Li_Zn in tetragonal Sr2ZnMoO6 was studied in r2SCAN with HSE06 band edges, where its unpaired electron number in the q = +2 state equals 1, its unpaired electron number in the q = +1 state equals 0.00 and its unpaired electron number in the q = -1 state equals 0.00.

Within r2SCAN meta-GGA, orthorhombic As1 Mn1 O1 Si1 (space group Pmma) (remark: not the ground state; doubtful: it relaxed to a cell whose proportions differ from the given one's by over 8%) is found to have a N(E) within ~0.2 eV of E_F of 0.252 states/eV per atom, a spin polarization around the Fermi energy of 10.42 % and a highest spin magnetic moment among all atomic sites of 4.176 Bohr magnetons.